Simulation summary

Q: What does DFT-r2SCAN give for orthorhombic Ba4GaSbO8 (Cmmm)?
A: The average on-site IFC (Ba) is 116 N/m, the average on-site IFC (Ga) is 211 N/m, the average on-site IFC (Sb) is 568 N/m and the average on-site IFC (O) is 148 N/m.

Q: What does r²SCAN+rVV10 give for tetragonal ordered ZnTe0.5Se0.5 (I-42d)?
A: The average on-site IFC (Zn) is 94 N/m, the average on-site IFC (Te) is 134 N/m and the average on-site IFC (Se) is 136 N/m.

Task: estimate the r²SCAN+rVV10 result for C7H7CaNO6 (C2/c).
Answer: average on-site IFC (Ca) 150 N/m, average on-site IFC (C) 814 N/m, average on-site IFC (O) 456 N/m, average on-site IFC (N) 624 N/m and average on-site IFC (H) 249 N/m

Task: estimate the DFT-r2SCAN result for orthorhombic CsTeF5 (Pnma).
Answer: average on-site IFC (Cs) 28 N/m, average on-site IFC (Te) 509 N/m and average on-site IFC (F) 115 N/m

Q: What does DFT-r2SCAN give for orthorhombic Ca2Ga2O5 (Ima2)?
A: The average on-site IFC (Ca) is 137 N/m, the average on-site IFC (Ga) is 324 N/m and the average on-site IFC (O) is 198 N/m.

Task: estimate the DFT-r2SCAN result for ζ-V2O5 (C2/m).
Answer: average on-site IFC (V) 597 N/m and average on-site IFC (O) 269 N/m

Q: What does r²SCAN+rVV10 give for chalcopyrite LiInTe2 (I-42d)?
A: The average on-site IFC (Li) is 40 N/m, the average on-site IFC (In) is 118 N/m and the average on-site IFC (Te) is 94 N/m.

Q: What does r²SCAN+rVV10 give for tetragonal CuIn5Se8 (P-42m)?
A: The average on-site IFC (Cu) is 58 N/m, the average on-site IFC (In) is 138 N/m and the average on-site IFC (Se) is 117 N/m.

Task: estimate the r²SCAN+rVV10 result for Ba5CrN5 (C2/m).
Answer: average on-site IFC (Ba) 89 N/m, average on-site IFC (Cr) 721 N/m and average on-site IFC (N) 171 N/m

Task: estimate the r²SCAN+U result for krausite (KFe(SO4)2·H2O).
Answer: average on-site IFC (K) 34 N/m, average on-site IFC (Fe) 265 N/m, average on-site IFC (H) 270 N/m, average on-site IFC (S) 1215 N/m and average on-site IFC (O) 389 N/m

Task: estimate the r²SCAN+U result for monazite-type LaCrO4.
Answer: average on-site IFC (La) 151 N/m, average on-site IFC (Cr) 710 N/m and average on-site IFC (O) 222 N/m

Q: What does DFT-r2SCAN give for Pb2UTeO8 (P21/c)?
A: The average on-site IFC (Pb) is 93 N/m, the average on-site IFC (U) is 674 N/m, the average on-site IFC (Te) is 656 N/m and the average on-site IFC (O) is 185 N/m.

Task: estimate the DFT-r2SCAN result for LaMg2Pd (Cmcm).
Answer: average on-site IFC (La) 66 N/m, average on-site IFC (Mg) 64 N/m and average on-site IFC (Pd) 55 N/m

Q: What does DFT-r2SCAN give for orthorhombic BaZnO2 (Pnma)?
A: The average on-site IFC (Ba) is 107 N/m, the average on-site IFC (Zn) is 169 N/m and the average on-site IFC (O) is 128 N/m.

Q: What does r²SCAN+rVV10 give for orthorhombic Ba2MgBiAs (Cmc21)?
A: The average on-site IFC (Ba) is 63 N/m, the average on-site IFC (Mg) is 59 N/m, the average on-site IFC (Bi) is 72 N/m and the average on-site IFC (As) is 73 N/m.

Q: What does r²SCAN+rVV10 give for Sr5Se4S (I4/mmm)?
A: The average on-site IFC (Sr) is 79 N/m, the average on-site IFC (Se) is 79 N/m and the average on-site IFC (S) is 66 N/m.

Q: What does r²SCAN+rVV10 give for orthorhombic ZrGeTeSe3 (Cmc21)?
A: The average on-site IFC (Zr) is 194 N/m, the average on-site IFC (Ge) is 140 N/m, the average on-site IFC (Te) is 116 N/m and the average on-site IFC (Se) is 115 N/m.

Task: estimate the DFT-r2SCAN result for rhombohedral Zn2ScSbO6 (R3).
Answer: average on-site IFC (Zn) 147 N/m, average on-site IFC (Sc) 241 N/m, average on-site IFC (Sb) 579 N/m and average on-site IFC (O) 215 N/m

Task: estimate the r²SCAN+U result for monoclinic Mn2VO5 (C2/c).
Answer: average on-site IFC (Mn) 203 N/m, average on-site IFC (V) 764 N/m and average on-site IFC (O) 216 N/m

Task: estimate the r²SCAN+rVV10 result for In2TeSe2 (I41md).
Answer: average on-site IFC (In) 137 N/m, average on-site IFC (Te) 84 N/m and average on-site IFC (Se) 118 N/m

Q: What does DFT-r2SCAN give for monoclinic Pr3AsS5Cl2 (Cc)?
A: The average on-site IFC (Pr) is 121 N/m, the average on-site IFC (As) is 191 N/m, the average on-site IFC (S) is 114 N/m and the average on-site IFC (Cl) is 51 N/m.

Task: estimate the r²SCAN+rVV10 result for Pb2Ti3O8 (C2/m).
Answer: average on-site IFC (Pb) 120 N/m, average on-site IFC (Ti) 305 N/m and average on-site IFC (O) 185 N/m

Task: estimate the DFT-r2SCAN result for monoclinic La3AlCrS7 (P21).
Answer: average on-site IFC (La) 111 N/m, average on-site IFC (Al) 215 N/m, average on-site IFC (Cr) 103 N/m and average on-site IFC (S) 111 N/m

Q: What does r²SCAN+rVV10 give for cubic BaSrAgSb (F-43m)?
A: The average on-site IFC (Ba) is 59 N/m, the average on-site IFC (Sr) is 44 N/m, the average on-site IFC (Ag) is 18 N/m and the average on-site IFC (Sb) is 60 N/m.

Q: What does DFT-r2SCAN give for monoclinic K2AuPO4 (P21/m)?
A: The average on-site IFC (K) is 40 N/m, the average on-site IFC (Au) is 212 N/m, the average on-site IFC (P) is 973 N/m and the average on-site IFC (O) is 318 N/m.

Task: estimate the r²SCAN+rVV10 result for rhombohedral InSbTe2 (R3m).
Answer: average on-site IFC (In) 26 N/m, average on-site IFC (Sb) 59 N/m and average on-site IFC (Te) 53 N/m

Task: estimate the r²SCAN+rVV10 result for triclinic AgSb2F12 (P-1).
Answer: average on-site IFC (Ag) 199 N/m, average on-site IFC (Sb) 779 N/m and average on-site IFC (F) 163 N/m

Q: What does r²SCAN+rVV10 give for monoclinic BiS2 (C2/m)?
A: The average on-site IFC (Bi) is 104 N/m and the average on-site IFC (S) is 105 N/m.

Q: What does DFT-r2SCAN give for monoclinic AgGa5Se8 (C2)?
A: The average on-site IFC (Ag) is 64 N/m, the average on-site IFC (Ga) is 148 N/m and the average on-site IFC (Se) is 129 N/m.

Task: estimate the r²SCAN+U result for rhombohedral FeCrO3 (R-3).
Answer: average on-site IFC (Fe) 235 N/m, average on-site IFC (Cr) 361 N/m and average on-site IFC (O) 222 N/m

Q: What does r²SCAN+rVV10 give for monoclinic In2ZrS3 (P21/m)?
A: The average on-site IFC (In) is 33 N/m, the average on-site IFC (Zr) is 157 N/m and the average on-site IFC (S) is 102 N/m.

Q: What does DFT-r2SCAN give for Rh2O3(II)-type Ga2O3?
A: The average on-site IFC (Ga) is 268 N/m and the average on-site IFC (O) is 243 N/m.